Ag4 As1 Cu1 Ga1 (space group #123) was studied in HSE06 (remark: doubtful: it relaxed to a cell whose proportions differ from the given one's by over 8%), where its cell volume V (7 atoms) equals 124.6 Å³. rutile ruthenia was studied in mBEEF, where its unit cell volume (6 atoms) equals 62.20 Å³. Within PBEsol, ScZn2Se3F (space group P-6m2) is found to have a volume of the conventional unit cell of 120.1 Å³ and a number of formula units Z of 1. Within PET-OMAD-S (machine-learned potential), SnSi2 (space group I-4m2) is found to have a unit-cell volume of 292.5 Å³, a number of formula units Z of 4 and a volume per atom of 24.37 Å³. monoclinic Li$_3$Cr$_3$V$_4$O$_{10}$ (space group C2/m) was studied in r2SCAN+U, where its cell volume equals 370.4 Å³, its number of atoms in the cell equals 40 and its volume per atom equals 9.260 Å³. LaTe3 (space group Cmcm) was studied in PBE+D3, where its cell volume V equals 498.4 Å³, its number of atoms in the cell equals 16 and its volume per atom equals 31.15 Å³. trigonal In$_2$Al$_2$AsP$_3$ (space group P3m1) was studied in PET-MAD-S 1.6+D3(BJ) (machine-learned potential), where its unit cell volume equals 186.5 Å³ and its number of formula units Z equals 1. hexagonal In$_6$GeS (space group P$\bar{6}$m2) was studied in MACE-MPA-0 (machine-learned potential), where its unit cell volume (8 atoms) equals 248.2 Å³. triclinic C$_{18}$H$_{10}$O$_4$ (space group P$\bar{1}$) was studied in HSE06+D3(BJ) (remark: doubtful: the cell isn't fully relaxed), where its unit-cell volume equals 318.9 Å³ and its number of formula units Z equals 1. Within PBEsol, cubic KAgRbIrH$_6$ (space group F$\bar{4}$3m) is found to have a unit cell volume of 531.8 Å³, a number of formula units Z of 4 and a volume per atom of 13.30 Å³. rhombohedral NaLi$_2$AlF$_6$ (space group R3) was studied in r²SCAN, where its unit-cell volume (hexagonal axes, Z = 3) equals 302.7 Å³. trigonal Co$_3$Ni$_6$Pd$_2$H$_5$ (space group P$\bar{3}$m1) was studied in r²SCAN, where its conventional cell volume (Z = 1) equals 136.5 Å³. rhombohedral In$_6$GaP$_7$ (space group R3) was studied in SevenNet-l3i5+D3(BJ) (machine-learned potential), where its unit-cell volume (hexagonal axes, Z = 3) equals 1038 Å³ and its volume per atom equals 24.72 Å³. Within r2SCAN+rVV10, tetragonal Cs$_2$SbBrCl$_4$ (space group I4mm) is found to have a cell volume V (Z = 2) of 560.5 Å³ and a volume per atom of 35.03 Å³. CdInSbTe (space group Pmm2) was studied in r2SCAN+rVV10, where its volume of the unit cell (Z = 1) equals 139.8 Å³. TiNbO4 (space group Cmmm) was studied in PBEsol, where its unit cell volume (Z = 2) equals 132.1 Å³ and its volume per atom equals 11.01 Å³. orthorhombic FeCo$_2$B (space group Pna2$_1$) was studied in PET-OMat-S (machine-learned potential), where its unit cell volume equals 152.3 Å³ and its number of formula units Z equals 4. Within PBE, La2ScAlO6 (space group R-3) is found to have a unit cell volume (hexagonal axes, Z = 3) of 370.7 Å³ and a volume per atom of 12.36 Å³. Within PET-OMAD-S (machine-learned potential), orthorhombic VW (space group Cmmm) is found to have a cell volume V of 57.55 Å³, a number of formula units Z of 2 and a volume per atom of 14.39 Å³. Within PBE, L12 LuPt3 (space group Pm-3m) is found to have a unit-cell volume of 68.17 Å³ and a number of formula units Z of 1. Within SG4, K3F2Br (space group Immm) is found to have a unit cell volume (Z = 2) of 307.6 Å³ and a volume per atom of 25.63 Å³. Within r²SCAN, orthorhombic CaMg$_2$Ag (space group Cmcm) is found to have a volume of the conventional unit cell (16 atoms) of 394.9 Å³. Within Stillinger-Weber (force field), β-HgS (space group F-43m) is found to have a cell volume of 201.0 Å³ and a number of atoms in the cell of 8. Within MACE-MPA-0 (machine-learned potential), Sr2NbSnO6 (space group I4/m) is found to have a conventional cell volume (20 atoms) of 275.0 Å³. orthorhombic RbLiCoO$_2$ (space group Cccm) was studied in PBE+U, where its unit-cell volume equals 568.4 Å³ and its number of formula units Z equals 8. Within r2SCAN+rVV10, K3Na2Hg3 (space group P63/mcm) is found to have a unit cell volume (Z = 2) of 548.5 Å³. tetragonal Ag$_4$SSe (space group P4mm) was studied in r2SCAN+D3(BJ), where its conventional cell volume equals 134.4 Å³ and its number of formula units Z equals 1. Within r²SCAN, Ir (iridium) (remark: doubtful) is found to have a cell volume (4 atoms) of 57.17 Å³. Within r²SCAN, hexagonal MnPtAl (space group P6$_3$/mmc) is found to have a unit cell volume of 89.34 Å³ and a number of formula units Z of 2. monoclinic CrTi$_2$Te$_6$ (space group C2/m) was studied in r2SCAN+rVV10, where its unit cell volume equals 486.5 Å³, its number of formula units Z equals 2 and its volume per atom equals 27.03 Å³. Ca2In3GaTe8 (space group Pm) was studied in HSEsol, where its volume of the conventional unit cell equals 455.0 Å³ and its number of atoms in the cell equals 14. Within SevenNet-0 (machine-learned potential), CdMg5S4Te2 (space group P3m1) is found to have a conventional cell volume of 325.9 Å³ and a number of formula units Z of 1.